DFT results

Task: estimate the r²SCAN result for substitutional Hg on the Au site (Hg_Au) in V2MoAu (P4/mmm) (1 out of 8).
Answer: lattice constant a 3.147 Å, lattice constant c 6.027 Å, mean distance from the doped site to its 14 nearest neighbours 2.924 Å and change in volume per atom 0.522 %